{"formula": "Ge32PoSe31", "sg": "Pm-3m", "xc": "r2SCAN meta-GGA", "conventional cell volume [Å³]": 1435, "number of formula units Z": 1}
{"formula": "Ba2AsTaO6", "sg": "P4/mmm", "xc": "r2SCAN meta-GGA", "unit cell volume [Å³]": 141.2, "number of formula units Z": 1, "volume per atom [Å³]": 14.12}
{"formula": "SnZrSe4", "sg": "P-1", "xc": "HSE06+D3(BJ)", "unit cell volume (6 atoms) [Å³]": 146.9, "volume per atom [Å³]": 24.48}
{"formula": "CdI2-type SiS2", "sg": "P-3m1", "xc": "vdW-DF3-opt2", "volume of the unit cell (3 atoms) [Å³]": 54.43}
{"formula": "Hf2NaN3", "sg": "P-3m1", "xc": "r2SCAN meta-GGA", "cell volume [Å³]": 74.89, "number of formula units Z": 1, "volume per atom [Å³]": 12.48}
{"formula": "HfTi2GeO8", "sg": "Imm2", "xc": "GGA-PBEsol", "volume of the conventional unit cell (Z = 2) [Å³]": 255.5, "volume per atom [Å³]": 10.64}
{"formula": "CuTh2", "sg": "I4/mcm", "xc": "PET-OMat-S (machine-learned potential)", "conventional cell volume [Å³]": 308.4, "number of atoms in the cell": 12}
{"formula": "Ga3Zr", "sg": "I4/mmm", "xc": "r2SCAN meta-GGA", "unit cell volume [Å³]": 409.4, "number of atoms in the cell": 24}
{"formula": "SnZn4S6", "sg": "C222", "xc": "HSEsol", "cell volume V (22 atoms) [Å³]": 460.5, "volume per atom [Å³]": 20.93}
{"formula": "L12 LaSn3", "sg": "Pm-3m", "xc": "GGA-PBEsol", "cell volume [Å³]": 106.1, "number of atoms in the cell": 4}
{"formula": "RuNdSi3", "sg": "I4mm", "xc": "r2SCAN meta-GGA", "unit-cell volume (10 atoms) [Å³]": 176.3}
{"formula": "Al3GaP2NAs", "sg": "Pm", "xc": "GGA-PBEsol", "volume of the conventional unit cell [Å³]": 144.0, "number of atoms in the cell": 8}